DFT results

Crystal & Symmetry & Functional & Highest polar longitudinal optical phonon frequency [cm⁻¹] \\
\hline
stannic selenite & Pa-3, #205 & r2SCAN & 867 \\